Simulation summary

Task: estimate the r²SCAN+rVV10 result for monoclinic TlGeF3 (#11).
Answer: principal EFG component V_zz at the Tl site -1.76 ×10²¹ V/m², thallium electric field gradient (EFG) asymmetry parameter 0.58, principal EFG component V_zz at the Ge site -19.0 ×10²¹ V/m², germanium electric field gradient (EFG) asymmetry parameter 0.03, magnitude of the Ge quadrupole coupling constant 90.1 MHz and highest ν_NQR(Ge) 15.0 MHz

Task: estimate the r2SCAN result for tetragonal In16Co3La4 (#123).
Answer: principal EFG component V_zz at the La site -3.26 ×10²¹ V/m², lanthanum electric field gradient (EFG) asymmetry parameter 0.66, magnitude of the La quadrupole coupling constant 16.2 MHz and highest ν_NQR(La) 3.32 MHz

Q: What does r²SCAN+U+rVV10 give for cubic PdMnCs2Br6 (#225)?
A: The principal EFG component V_zz at the Cs site is 0.00 ×10²¹ V/m², the principal EFG component V_zz at the Mn site is 0.00 ×10²¹ V/m², the principal EFG component V_zz at the Pd site is 0.00 ×10²¹ V/m², the principal EFG component V_zz at the Br site is 34.4 ×10²¹ V/m², the bromine electric field gradient (EFG) asymmetry parameter is 0.00 and the magnitude of the Br quadrupole coupling constant is 257 MHz.

Task: estimate the r2SCAN result for monoclinic ZnAu11Ba (#12).
Answer: principal EFG component V_zz at the Ba site -0.71 ×10²¹ V/m², barium electric field gradient (EFG) asymmetry parameter 0.76, magnitude of the Ba quadrupole coupling constant 4.03 MHz, highest ν_NQR(Ba) 2.20 MHz, principal EFG component V_zz at the Zn site -7.03 ×10²¹ V/m² and zinc electric field gradient (EFG) asymmetry parameter 0.38

Q: What does r²SCAN+U give for Rb2Nb6VCl18 (R-3)?
A: The principal EFG component V_zz at the Rb site is 0.67 ×10²¹ V/m², the rubidium electric field gradient (EFG) asymmetry parameter is 0.00, the magnitude of the Rb quadrupole coupling constant is 2.18 MHz, the highest ν_NQR(Rb) is 1.09 MHz, the principal EFG component V_zz at the Nb site is -7.26 ×10²¹ V/m² and the niobium electric field gradient (EFG) asymmetry parameter is 0.01.

Task: estimate the r2SCAN result for orthorhombic In2Ti5Si2 (#64).
Answer: principal EFG component V_zz at the In site 13.6 ×10²¹ V/m², indium electric field gradient (EFG) asymmetry parameter 0.28, magnitude of the In quadrupole coupling constant 254 MHz, highest ν_NQR(In) 42.1 MHz, principal EFG component V_zz at the Si site 1.16 ×10²¹ V/m² and silicon electric field gradient (EFG) asymmetry parameter 0.40

Task: estimate the r2SCAN result for CuAsP (P21/c).
Answer: principal EFG component V_zz at the Cu site 4.51 ×10²¹ V/m², copper electric field gradient (EFG) asymmetry parameter 0.54, magnitude of the Cu quadrupole coupling constant 24.0 MHz, highest ν_NQR(Cu) 12.5 MHz, principal EFG component V_zz at the As site -23.0 ×10²¹ V/m² and arsenic electric field gradient (EFG) asymmetry parameter 0.65

Task: estimate the r2SCAN result for tetragonal Ga4Rh3NiLa2 (#115).
Answer: principal EFG component V_zz at the La site 2.25 ×10²¹ V/m², lanthanum electric field gradient (EFG) asymmetry parameter 0.02, magnitude of the La quadrupole coupling constant 11.2 MHz, highest ν_NQR(La) 2.40 MHz, principal EFG component V_zz at the Ni site 0.39 ×10²¹ V/m² and nickel electric field gradient (EFG) asymmetry parameter 0.00

Q: What does r2SCAN give for monoclinic MnCa5S6 (#12)?
A: The principal EFG component V_zz at the Mn site is -0.34 ×10²¹ V/m², the manganese electric field gradient (EFG) asymmetry parameter is 0.28, the magnitude of the Mn quadrupole coupling constant is 2.70 MHz and the highest ν_NQR(Mn) is 0.799 MHz.

Task: estimate the r2SCAN result for Ca2HfS4 (Pbam).
Answer: principal EFG component V_zz at the Ca site 2.22 ×10²¹ V/m², calcium electric field gradient (EFG) asymmetry parameter 0.74, magnitude of the Ca quadrupole coupling constant 2.19 MHz, highest ν_NQR(Ca) 0.443 MHz, principal EFG component V_zz at the Hf site -16.1 ×10²¹ V/m² and hafnium electric field gradient (EFG) asymmetry parameter 0.36

Task: estimate the r2SCAN result for monoclinic GaInAu3Ag (#11).
Answer: principal EFG component V_zz at the Ag site -3.98 ×10²¹ V/m², principal EFG component V_zz at the In site -8.48 ×10²¹ V/m², indium electric field gradient (EFG) asymmetry parameter 0.02, magnitude of the In quadrupole coupling constant 158 MHz and highest ν_NQR(In) 26.4 MHz

Task: estimate the r2SCAN result for tetragonal HgLi2GeO4 (#121).
Answer: principal EFG component V_zz at the Li site 0.099 ×10²¹ V/m², lithium electric field gradient (EFG) asymmetry parameter 0.00, magnitude of the Li quadrupole coupling constant 0.096 MHz, highest ν_NQR(Li) 0.048 MHz and germanium electric field gradient (EFG) asymmetry parameter 0.00

Q: What does r²SCAN+rVV10 give for Na2BiInBr6 (R3)?
A: The principal EFG component V_zz at the Bi site is -0.41 ×10²¹ V/m², the bismuth electric field gradient (EFG) asymmetry parameter is 0.00, the magnitude of the Bi quadrupole coupling constant is 4.19 MHz, the highest ν_NQR(Bi) is 0.699 MHz, the principal EFG component V_zz at the In site is 1.41 ×10²¹ V/m² and the indium electric field gradient (EFG) asymmetry parameter is 0.00.

Q: What does r2SCAN give for tetragonal IrLaPH (#129)?
A: The principal EFG component V_zz at the La site is -2.29 ×10²¹ V/m², the lanthanum electric field gradient (EFG) asymmetry parameter is 0.00, the magnitude of the La quadrupole coupling constant is 11.4 MHz, the highest ν_NQR(La) is 2.44 MHz, the principal EFG component V_zz at the P site is -3.11 ×10²¹ V/m² and the phosphorus electric field gradient (EFG) asymmetry parameter is 0.00.

Task: estimate the r2SCAN result for orthorhombic MnNbAs2 (#62).
Answer: principal EFG component V_zz at the Nb site -3.90 ×10²¹ V/m², niobium electric field gradient (EFG) asymmetry parameter 0.23, magnitude of the Nb quadrupole coupling constant 30.1 MHz, highest ν_NQR(Nb) 5.00 MHz, principal EFG component V_zz at the Mn site -1.35 ×10²¹ V/m² and manganese electric field gradient (EFG) asymmetry parameter 0.21

Q: What does r2SCAN give for orthorhombic ordered Rb0.25Na0.5Li0.25F (#63)?
A: The principal EFG component V_zz at the Rb site is 3.78 ×10²¹ V/m², the rubidium electric field gradient (EFG) asymmetry parameter is 0.64, the magnitude of the Rb quadrupole coupling constant is 12.2 MHz, the highest ν_NQR(Rb) is 6.50 MHz, the principal EFG component V_zz at the Na site is 0.32 ×10²¹ V/m² and the sodium electric field gradient (EFG) asymmetry parameter is 0.13.

Task: estimate the r²SCAN+U result for orthorhombic ScCeSrO4 (#36).
Answer: principal EFG component V_zz at the Sr site 6.54 ×10²¹ V/m², strontium electric field gradient (EFG) asymmetry parameter 0.82, magnitude of the Sr quadrupole coupling constant 48.2 MHz, highest ν_NQR(Sr) 7.59 MHz, principal EFG component V_zz at the Sc site 3.66 ×10²¹ V/m² and scandium electric field gradient (EFG) asymmetry parameter 0.56

Task: estimate the r2SCAN result for GaNbO4 (Pnc2).
Answer: principal EFG component V_zz at the Ga site 2.72 ×10²¹ V/m², gallium electric field gradient (EFG) asymmetry parameter 0.96, magnitude of the Ga quadrupole coupling constant 11.2 MHz, highest ν_NQR(Ga) 6.43 MHz, principal EFG component V_zz at the Nb site 12.8 ×10²¹ V/m² and niobium electric field gradient (EFG) asymmetry parameter 0.30

Task: estimate the r²SCAN+rVV10 result for monoclinic BiTeO3I (#14).
Answer: principal EFG component V_zz at the Bi site 16.7 ×10²¹ V/m², bismuth electric field gradient (EFG) asymmetry parameter 0.68, magnitude of the Bi quadrupole coupling constant 171 MHz, highest ν_NQR(Bi) 27.4 MHz, principal EFG component V_zz at the Te site -48.9 ×10²¹ V/m² and tellurium electric field gradient (EFG) asymmetry parameter 0.22

Q: What does r2SCAN give for orthorhombic AlAg2Sc3 (#65)?
A: The principal EFG component V_zz at the Ag site is -0.69 ×10²¹ V/m², the silver electric field gradient (EFG) asymmetry parameter is 0.68, the principal EFG component V_zz at the Al site is 0.58 ×10²¹ V/m², the aluminum electric field gradient (EFG) asymmetry parameter is 0.41, the magnitude of the Al quadrupole coupling constant is 2.07 MHz and the highest ν_NQR(Al) is 0.602 MHz.

Q: What does r2SCAN give for tetragonal ReAcK2N4 (#82)?
A: The principal EFG component V_zz at the N site is 1.68 ×10²¹ V/m², the nitrogen electric field gradient (EFG) asymmetry parameter is 0.40, the magnitude of the N quadrupole coupling constant is 0.830 MHz and the highest ν_NQR(N) is 0.707 MHz.

Task: estimate the r²SCAN+rVV10 result for orthorhombic PdFr2As2 (#63).
Answer: principal EFG component V_zz at the As site 14.0 ×10²¹ V/m², arsenic electric field gradient (EFG) asymmetry parameter 0.06, magnitude of the As quadrupole coupling constant 106 MHz and highest ν_NQR(As) 52.8 MHz

Q: What does r2SCAN give for trigonal PtBiRaO6 (#149)?
A: The principal EFG component V_zz at the O site is -12.8 ×10²¹ V/m², the oxygen electric field gradient (EFG) asymmetry parameter is 0.66, the magnitude of the O quadrupole coupling constant is 7.93 MHz and the highest ν_NQR(O) is 2.22 MHz.

Q: What does r2SCAN give for monoclinic In2PtSr8 (#12)?
A: The principal EFG component V_zz at the In site is -7.86 ×10²¹ V/m², the indium electric field gradient (EFG) asymmetry parameter is 0.77, the magnitude of the In quadrupole coupling constant is 147 MHz and the highest ν_NQR(In) is 23.2 MHz.

Q: What does r2SCAN give for TlAg(CO3)2 (R-3)?
A: The principal EFG component V_zz at the Tl site is 0.52 ×10²¹ V/m², the thallium electric field gradient (EFG) asymmetry parameter is 0.00, the principal EFG component V_zz at the Ag site is -3.89 ×10²¹ V/m², the silver electric field gradient (EFG) asymmetry parameter is 0.00, the principal EFG component V_zz at the C site is 2.77 ×10²¹ V/m² and the carbon electric field gradient (EFG) asymmetry parameter is 0.00.

Q: What does r2SCAN give for tetragonal AlPt6Rh (#123)?
A: The principal EFG component V_zz at the Rh site is 1.67 ×10²¹ V/m², the rhodium electric field gradient (EFG) asymmetry parameter is 0.00, the principal EFG component V_zz at the Al site is -0.45 ×10²¹ V/m², the aluminum electric field gradient (EFG) asymmetry parameter is 0.00, the magnitude of the Al quadrupole coupling constant is 1.59 MHz and the highest ν_NQR(Al) is 0.478 MHz.

Task: estimate the r2SCAN result for RhPTe (Pbca).
Answer: principal EFG component V_zz at the Rh site -3.10 ×10²¹ V/m², rhodium electric field gradient (EFG) asymmetry parameter 0.70, principal EFG component V_zz at the P site 8.12 ×10²¹ V/m², phosphorus electric field gradient (EFG) asymmetry parameter 0.05, principal EFG component V_zz at the Te site 21.7 ×10²¹ V/m² and tellurium electric field gradient (EFG) asymmetry parameter 0.37

Q: What does r2SCAN give for Ni3Sn-type LaAl3 (P63/mmc)?
A: The principal EFG component V_zz at the La site is -0.49 ×10²¹ V/m², the lanthanum electric field gradient (EFG) asymmetry parameter is 0.00, the magnitude of the La quadrupole coupling constant is 2.42 MHz, the highest ν_NQR(La) is 0.518 MHz, the principal EFG component V_zz at the Al site is -0.22 ×10²¹ V/m² and the aluminum electric field gradient (EFG) asymmetry parameter is 0.43.

Q: What does r²SCAN+rVV10 give for Cs2UCd2As4 (C2/m)?
A: The principal EFG component V_zz at the Cs site is -7.46 ×10²¹ V/m², the cesium electric field gradient (EFG) asymmetry parameter is 0.20, the magnitude of the Cs quadrupole coupling constant is 0.619 MHz, the highest ν_NQR(Cs) is 0.132 MHz, the principal EFG component V_zz at the Cd site is 4.12 ×10²¹ V/m² and the cadmium electric field gradient (EFG) asymmetry parameter is 0.54.

Q: What does r2SCAN give for orthorhombic PtPdTa2 (#65)?
A: The principal EFG component V_zz at the Ta site is 7.26 ×10²¹ V/m², the magnitude of the Ta quadrupole coupling constant is 557 MHz, the highest ν_NQR(Ta) is 118 MHz and the principal EFG component V_zz at the Pd site is -4.82 ×10²¹ V/m².

Q: What does r2SCAN give for rhombohedral Sc2(SeO3)3·3H2O (#161)?
A: The principal EFG component V_zz at the Se site is -34.8 ×10²¹ V/m² and the selenium electric field gradient (EFG) asymmetry parameter is 0.03.

Q: What does r2SCAN give for orthorhombic Pt2NiMo (#47)?
A: The principal EFG component V_zz at the Mo site is 3.08 ×10²¹ V/m², the magnitude of the Mo quadrupole coupling constant is 1.64 MHz, the highest ν_NQR(Mo) is 0.451 MHz, the principal EFG component V_zz at the Ni site is 4.35 ×10²¹ V/m² and the nickel electric field gradient (EFG) asymmetry parameter is 0.50.